Zn2SeTe in R3m by r2SCAN+rVV10 -> volumetric mass density 4.736 g/cm3, ⟨dNN⟩ 2.457 Å, a-axis length 4.151 Å, lattice constant c 23.78 Å, average distance from the Zn site to its 3 nearest neighbors 2.457 Å